Simulation summary

stannite-type Cu2HgGeS4 / DFT-r2SCAN / isochoric molar heat capacity at 50 K: 62.4 J/(mol K) / isochoric molar heat capacity at 100 K: 113.6 J/(mol K) / isochoric molar heat capacity at 200 K: 165.6 J/(mol K) / isochoric molar heat capacity at 298 K: 182.4 J/(mol K) / isochoric molar heat capacity at 600 K: 195.2 J/(mol K) / isochoric molar heat capacity at 1000 K: 197.6 J/(mol K)
Mg2ZnBN3 [P63/mmc] / DFT-r2SCAN / isochoric molar heat capacity at 50 K: 13.3 J/(mol K) / isochoric molar heat capacity at 100 K: 42.7 J/(mol K) / isochoric molar heat capacity at 200 K: 93.1 J/(mol K) / isochoric molar heat capacity at 298 K: 121.1 J/(mol K) / isochoric molar heat capacity at 600 K: 154.0 J/(mol K) / isochoric molar heat capacity at 1000 K: 165.2 J/(mol K)
La2OS2 [Pnma] / DFT-r2SCAN / isochoric molar heat capacity at 50 K: 31.0 J/(mol K) / isochoric molar heat capacity at 100 K: 69.5 J/(mol K) / isochoric molar heat capacity at 200 K: 103.0 J/(mol K) / isochoric molar heat capacity at 298 K: 113.5 J/(mol K) / isochoric molar heat capacity at 600 K: 121.5 J/(mol K) / isochoric molar heat capacity at 1000 K: 123.5 J/(mol K)
AuPO4 [C2/c] / DFT-r2SCAN / isochoric molar heat capacity at 50 K: 19.2 J/(mol K) / isochoric molar heat capacity at 100 K: 40.8 J/(mol K) / isochoric molar heat capacity at 200 K: 75.0 J/(mol K) / isochoric molar heat capacity at 298 K: 97.2 J/(mol K) / isochoric molar heat capacity at 600 K: 129.6 J/(mol K) / isochoric molar heat capacity at 1000 K: 141.6 J/(mol K)
CsCrCl3 [C2/c] / r2SCAN+U+rVV10 / isochoric molar heat capacity at 50 K: 51.0 J/(mol K) / isochoric molar heat capacity at 100 K: 87.5 J/(mol K) / isochoric molar heat capacity at 200 K: 112.0 J/(mol K) / isochoric molar heat capacity at 298 K: 118.5 J/(mol K) / isochoric molar heat capacity at 600 K: 123.0 J/(mol K) / isochoric molar heat capacity at 1000 K: 124.0 J/(mol K); vs measured: CsCrCl3 (phase not stated): heat capacity = 127.9 J/(mol K) (298 K, adiabatic calorimetry)
LiCa3OsO6 [R-3c] / DFT-r2SCAN / isochoric molar heat capacity at 50 K: 29 J/(mol K) / isochoric molar heat capacity at 100 K: 95 J/(mol K) / isochoric molar heat capacity at 200 K: 180 J/(mol K) / isochoric molar heat capacity at 298 K: 220 J/(mol K) / isochoric molar heat capacity at 600 K: 257 J/(mol K) / isochoric molar heat capacity at 1000 K: 268 J/(mol K)
MgNiCoF6 [P-31c] / r2SCAN+U / isochoric molar heat capacity at 50 K: 21.6 J/(mol K) / isochoric molar heat capacity at 100 K: 75.6 J/(mol K) / isochoric molar heat capacity at 200 K: 153.9 J/(mol K) / isochoric molar heat capacity at 298 K: 186.3 J/(mol K) / isochoric molar heat capacity at 600 K: 214.2 J/(mol K) / isochoric molar heat capacity at 1000 K: 220.5 J/(mol K)
TaRuP [Pnma] / DFT-r2SCAN / isochoric molar heat capacity at 50 K: 15.3 J/(mol K) / isochoric molar heat capacity at 100 K: 37.5 J/(mol K) / isochoric molar heat capacity at 200 K: 59.1 J/(mol K) / isochoric molar heat capacity at 298 K: 66.6 J/(mol K) / isochoric molar heat capacity at 600 K: 72.6 J/(mol K) / isochoric molar heat capacity at 1000 K: 74.1 J/(mol K)
BaZrO3 [Imma] / DFT-r2SCAN / isochoric molar heat capacity at 50 K: 24.5 J/(mol K) / isochoric molar heat capacity at 100 K: 55.5 J/(mol K) / isochoric molar heat capacity at 200 K: 89.0 J/(mol K) / isochoric molar heat capacity at 298 K: 104.0 J/(mol K) / isochoric molar heat capacity at 600 K: 118.5 J/(mol K) / isochoric molar heat capacity at 1000 K: 122.5 J/(mol K); vs measured: BaZrO3 (Pm-3m): heat capacity = 100.7 J/(mol K) (300 K)
CaMn(BO3)2 [R-3] / r2SCAN+U / isochoric molar heat capacity at 50 K: 12 J/(mol K) / isochoric molar heat capacity at 100 K: 49 J/(mol K) / isochoric molar heat capacity at 200 K: 113 J/(mol K) / isochoric molar heat capacity at 298 K: 153 J/(mol K) / isochoric molar heat capacity at 600 K: 210 J/(mol K) / isochoric molar heat capacity at 1000 K: 233 J/(mol K)
CoGa2O4 [Imma] / r2SCAN+U / isochoric molar heat capacity at 50 K: 12.6 J/(mol K) / isochoric molar heat capacity at 100 K: 45.5 J/(mol K) / isochoric molar heat capacity at 200 K: 101.5 J/(mol K) / isochoric molar heat capacity at 298 K: 131.6 J/(mol K) / isochoric molar heat capacity at 600 K: 161.7 J/(mol K) / isochoric molar heat capacity at 1000 K: 169.4 J/(mol K)
In3AsSe3 [Cm] / r2SCAN+rVV10 / isochoric molar heat capacity at 50 K: 72.8 J/(mol K) / isochoric molar heat capacity at 100 K: 124.6 J/(mol K) / isochoric molar heat capacity at 200 K: 158.2 J/(mol K) / isochoric molar heat capacity at 298 K: 166.6 J/(mol K) / isochoric molar heat capacity at 600 K: 172.9 J/(mol K) / isochoric molar heat capacity at 1000 K: 173.6 J/(mol K)
Sr2CuZn2P3 [P63/mmc] / DFT-r2SCAN / isochoric molar heat capacity at 50 K: 54.4 J/(mol K) / isochoric molar heat capacity at 100 K: 121.6 J/(mol K) / isochoric molar heat capacity at 200 K: 172.0 J/(mol K) / isochoric molar heat capacity at 298 K: 185.6 J/(mol K) / isochoric molar heat capacity at 600 K: 196.0 J/(mol K) / isochoric molar heat capacity at 1000 K: 198.4 J/(mol K)
TlAs2O6 [P-31m] / DFT-r2SCAN / isochoric molar heat capacity at 50 K: 28.8 J/(mol K) / isochoric molar heat capacity at 100 K: 60.3 J/(mol K) / isochoric molar heat capacity at 200 K: 119.7 J/(mol K) / isochoric molar heat capacity at 298 K: 158.4 J/(mol K) / isochoric molar heat capacity at 600 K: 203.4 J/(mol K) / isochoric molar heat capacity at 1000 K: 216.0 J/(mol K)
AgSnTeO6 [C2/c] / DFT-r2SCAN / isochoric molar heat capacity at 50 K: 29.7 J/(mol K) / isochoric molar heat capacity at 100 K: 70.2 J/(mol K) / isochoric molar heat capacity at 200 K: 131.4 J/(mol K) / isochoric molar heat capacity at 298 K: 168.3 J/(mol K) / isochoric molar heat capacity at 600 K: 207.0 J/(mol K) / isochoric molar heat capacity at 1000 K: 217.8 J/(mol K)
Ag2P2O7 [C2/c] / DFT-r2SCAN / isochoric molar heat capacity at 50 K: 44 J/(mol K) / isochoric molar heat capacity at 100 K: 88 J/(mol K) / isochoric molar heat capacity at 200 K: 148 J/(mol K) / isochoric molar heat capacity at 298 K: 186 J/(mol K) / isochoric molar heat capacity at 600 K: 240 J/(mol K) / isochoric molar heat capacity at 1000 K: 261 J/(mol K)